Calculations on Cu2 Mg1 Y1 (space group No. 225) with PET-OMAD-S (machine-learned potential) yield a unit cell volume of 282.8 Å³ and a number of formula units Z of 4.
With PBE+D3(BJ), we obtain for Ga1 In1 Se2 (space group No. 6) a conventional cell volume of 214.0 Å³ and a number of atoms in the cell of 8.
Calculations on Ca4 In2 N1 (space group No. 65) with r2SCAN meta-GGA yield a unit cell volume of 347.9 Å³ and a number of formula units Z of 2.
With DFT (PBEsol), we obtain for PdNi (space group Pm-3m) a unit cell volume (2 atoms) of 25.35 Å³.
Calculations on Cl6 K2 Sn1 (space group No. 14) with DFT (PBE) yield a volume of the conventional unit cell (18 atoms) of 554.3 Å³.
With DFT (PBEsol), we obtain for Al1 Ga1 Sb2 (space group No. 115) a unit cell volume of 118.6 Å³, a number of atoms in the cell of 4 and a volume per atom of 29.65 Å³.
With r2SCAN+SOC, we obtain for Sc2PBi (space group P63/mmc) a volume of the unit cell (Z = 2) of 180.5 Å³.
Calculations on In1 Rh2 Y2 (space group No. 127) with r2SCAN meta-GGA yield a volume of the conventional unit cell of 210.6 Å³ and a number of formula units Z of 2.
Calculations on K2 O7 Ra1 U2 (space group No. 139) with r2SCAN+U yield a unit cell volume of 429.1 Å³, a number of formula units Z of 2 and a volume per atom of 17.88 Å³.
Calculations on Co1 Ni4 O8 (space group No. 166) with r2SCAN+U yield a volume of the conventional unit cell (hexagonal axes, 39 atoms) of 406.0 Å³.
With AFQMC, we obtain for B2 BaTe a volume of the unit cell (2 atoms) of 74.31 Å³.
With r2SCAN+rVV10, we obtain for K1 Mg2 P3 Zn2 (space group No. 166) a cell volume V (hexagonal axes) of 509.5 Å³ and a number of atoms in the cell of 24.
With OFR2, we obtain for As4 Cu1 Zr2 (space group No. 115) a volume of the conventional unit cell of 127.5 Å³ and a number of formula units Z of 1.
Calculations on Al1 Cl1 Cu1 N1 (space group No. 160) with PBE+D3(BJ) yield a unit cell volume (hexagonal axes) of 187.5 Å³ and a number of formula units Z of 3.
Calculations on SrLi2S2 (space group P-3m1) with rev-vdW-DF2 yield a cell volume (5 atoms) of 101.2 Å³.
With MACE-MPA-0 (machine-learned potential), we obtain for As3 B3 Ga1 Sb1 (space group No. 160) a cell volume (hexagonal axes) of 410.2 Å³ and a number of formula units Z of 3.